{"formula": "F-43m CdS(110) on R-3m RbYS2(10-14)", "xc": "r2SCAN+rVV10", "work per unit area to separate the interface into two free surfaces [J m-2]": 0.653, "minimum interfacial distance [Å]": 2.60, "interface dipole potential [eV]": 1.73}
{"formula": "TiSb₂(112) deposited on Pa(110)", "xc": "r2SCAN+rVV10", "work per unit area to separate the interface into two free surfaces [J m-2]": 2.41, "minimum interfacial distance [Å]": 3.02, "Φ(TiSb₂) − Φ(Pa) [eV]": 0.87}
{"formula": "ErSb(100) deposited on cubic ZnS(100)", "xc": "r2SCAN+rVV10", "remark": "this method failed a lab check: work of separation", "work per unit area to separate the interface into two free surfaces [J m-2]": 0.685}
{"formula": "GaP(100) deposited on Bi₂O₃(101̄)", "xc": "r2SCAN+rVV10", "work per unit area to separate the interface into two free surfaces [J m-2]": 0.921, "minimum interfacial distance [Å]": 1.81, "interface dipole potential [eV]": 1.05}
{"formula": "CoAl(110) in contact with Ti-terminated Ti₂AlN(0001) (211 MAX type)", "xc": "r2SCAN+rVV10", "reversible work per unit area to separate the interface into two free surfaces [J m-2]": 4.84, "work of adhesion W_ad (at most 2γ_metal) [J m-2]": 4.84, "contact angle (CA) [degrees]": 36, "metal–substrate distance [Å]": 2.18}
{"formula": "Bi₃Se₄(0001) deposited on CdCl₂(0001)", "xc": "r2SCAN+rVV10", "remark": "this method failed a lab check: work of separation", "work per unit area to separate the interface into two free surfaces [J m-2]": 0.174}
{"formula": "Fm-3m Xe(111) on P21/c As2S3(010)", "xc": "r2SCAN+rVV10", "work per unit area to separate the interface into two free surfaces [J m-2]": 0.155, "minimum interfacial distance [Å]": 3.75, "interface dipole potential [eV]": -0.0915}
{"formula": "Os(101̄0) deposited on Bi₂O₂Se(112)", "xc": "r2SCAN+rVV10", "remark": "this method failed a lab check: work of separation", "work per unit area to separate the interface into two free surfaces [J m-2]": 2.19}
{"formula": "Bi₂Se₃(0001) deposited on Zr₃GeO₈(001)", "xc": "r2SCAN+rVV10", "work per unit area to separate the interface into two free surfaces [J m-2]": 0.33, "minimum interfacial distance [Å]": 3.09, "interface dipole potential [eV]": -0.46}
{"formula": "Mo₂N(001) deposited on FePt(001)", "xc": "r2SCAN+rVV10", "work per unit area to separate the interface into two free surfaces [J m-2]": 3.97, "minimum interfacial distance [Å]": 2.20, "Φ(Mo₂N) − Φ(FePt) [eV]": -0.86}
{"formula": "Pm-3m TbHg(111) on P-421m BaTe3(100)", "xc": "r2SCAN+rVV10", "remark": "this method failed a lab check: work of separation", "work per unit area to separate the interface into two free surfaces [J m-2]": 3.05}
{"formula": "Sb(0001) in contact with LaOBr(001) (matlockite type)", "xc": "r2SCAN+rVV10", "remark": "this method failed a lab check: a work of adhesion's change between two substrates", "reversible work per unit area to separate the interface into two free surfaces [J m-2]": 0.19, "work of adhesion W_ad (at most 2γ_metal) [J m-2]": 0.19, "contact angle (CA) [degrees]": 112}